DFT results

## YIn2GaO6 (yttrium indium gallium oxide) (space group R3, rhombohedral)
GGA-PBE results
unit cell volume (hexagonal axes): 381.0 Å³
number of formula units Z: 3

## LaLu2YO6 (lanthanum lutetium yttrium oxide) (space group Pm, monoclinic)
GGA-PBEsol results
unit cell volume (Z = 1): 136.0 Å³

## MnBr2 (space group P-3m1)
rev-vdW-DF2 results
unit cell volume (Z = 1): 78.96 Å³

## LaYCrO6 (space group Cc)
r²SCAN results
unit cell volume (36 atoms): 475.6 Å³

## Pr2CuO4 (space group I4/mmm)
GGA-PBEsol results
unit cell volume (Z = 2): 179.0 Å³

## WTi3O8 (space group Cmmm)
GGA-PBE results
unit cell volume: 262.9 Å³
number of formula units Z: 2
volume per atom: 10.96 Å³

## intermetallic PdNiAuZn (space group P4/nmm, tetragonal)
GGA-PBE results
unit cell volume: 114.3 Å³
number of atoms in the cell: 8

## intermetallic Li5Pd4Pt (space group P-6m2, hexagonal)
r²SCAN results
unit cell volume (Z = 1): 136.7 Å³

## Al2PAs (space group P-4m2)
PET-MAD-S 1.6 (machine-learned potential) results
unit cell volume: 173.6 Å³
number of formula units Z: 2

## FeOCl (space group P2/c, monoclinic)
BEEF-vdW results
unit cell volume (Z = 2): 104.2 Å³

## intermetallic AgCuPdSn (space group Pmn21, orthorhombic)
rSCAN results
unit cell volume (Z = 2): 130.2 Å³

## Hg4Cd6SnSe12 (mercury cadmium tin selenide) (space group P-42m, tetragonal)
r2SCAN+rVV10 results
unit cell volume (23 atoms): 659.6 Å³
volume per atom: 28.68 Å³

## C17H17O5P (space group P21, monoclinic)
r2SCAN+rVV10 results
unit cell volume (Z = 2): 757.6 Å³
volume per atom: 9.470 Å³

## HfCuNaTeSe2 (space group Cmcm, orthorhombic)
r²SCAN results
unit cell volume (Z = 4): 575.0 Å³

## intermetallic ScHfMo4 (space group F-43m, cubic)
TM results
unit cell volume: 428.8 Å³
number of atoms in the cell: 24
volume per atom: 17.87 Å³

## intermetallic RhCo5 (space group P-62m, hexagonal)
GGA-PBEsol results
unit cell volume (Z = 1): 66.06 Å³

## cristobalite SiO2 (space group P41212, tetragonal)
MACE-MPA-0 (machine-learned potential) results
unit cell volume: 186.1 Å³
number of atoms in the cell: 12

## LaSb2O4Br (space group P4/mmm, tetragonal)
r²SCAN results
unit cell volume: 139.3 Å³
number of atoms in the cell: 8

## intermetallic MoRu7 (space group P-6m2, hexagonal)
WC results
unit cell volume: 109.8 Å³
number of atoms in the cell: 8

## K5Ni6O12 (potassium nickel oxide) (space group P1, triclinic)
r2SCAN+U results
unit cell volume (23 atoms): 351.4 Å³

## half-Heusler PdErSb
vdW-DF-cx results
unit cell volume: 271.8 Å³
number of formula units Z: 4

## KMgPO4·H2O (space group Pmn21, orthorhombic)
r2SCAN+rVV10 results
unit cell volume: 214.0 Å³
number of atoms in the cell: 20
volume per atom: 10.70 Å³

## Cs2Co2O5 (space group C2/m)
r2SCAN+U results
unit cell volume: 695.2 Å³
number of atoms in the cell: 36

## Zr3HgAl (space group Cmmm)
GGA-PBEsol results
unit cell volume: 404.0 Å³
number of formula units Z: 4